1. CIAs (space group Pmmn, #59): r2SCAN+D3(BJ) unit cell volume 205.9 Å³, number of formula units Z 2
2. FeCaSrN$_{2}$ (space group C2/m, #12): GGA-PBEsol cell volume (Z = 4) 340.2 Å³, volume per atom 17.01 Å³
3. V$_{6}$ZrHfN$_{8}$ (space group Fmmm, #69): GGA-PBEsol cell volume V (64 atoms) 599.3 Å³
4. Zn$_{2}$Hg$_{2}$Se$_{3}$Te (space group Pm, #6): vdW-DF volume of the conventional unit cell 245.6 Å³, number of formula units Z 1
5. NiHf$_{2}$ (space group I4/mcm, #140): r²SCAN cell volume V 212.6 Å³, number of formula units Z 4
6. Ni$_{3}$Co$_{4}$ (space group Immm, #71): EAM (force field) unit cell volume (Z = 2) 166.2 Å³, volume per atom 11.87 Å³
7. CsCu2OsCl8 (space group C2/m): r2SCAN+rVV10 unit cell volume (24 atoms) 620.9 Å³, volume per atom 25.87 Å³
8. scandium orthoaluminate (space group R3, #146): GGA-PBEsol volume of the conventional unit cell (hexagonal axes, 60 atoms) 599.8 Å³, volume per atom 9.997 Å³
9. matlockite-type yttrium oxide chloride: vdW-DF-cx cell volume (Z = 2) 99.02 Å³, volume per atom 16.50 Å³
10. CuAl3As2S2 (space group P-4m2): LDA cell volume V 159.2 Å³, number of formula units Z 1
11. Ta$_{2}$Zr$_{4}$BeBr$_{12}$ (space group P-1, #2): r2SCAN+rVV10 cell volume V (Z = 1) 493.1 Å³
12. BaOs2Sb2 (space group I4/mmm): r2SCAN+rVV10 volume of the unit cell 242.4 Å³, number of formula units Z 2